| crystal | space group | method | formation energy per atom [eV per atom] |
|---|---|---|---|
| CaZn3Al4 | P4/mmm, No. 123 | PET-MAD-S 1.6 (machine-learned potential) | -0.22 |
| Ba3Si6O9N4 | P3, No. 143 | DFT-r2SCAN | -2.64 |
| PtSn4 | Ccce, No. 68 | r²SCAN+rVV10 | -0.26 |
| rhombohedral BiAlO3 | - | DFT-r2SCAN | -2.27 |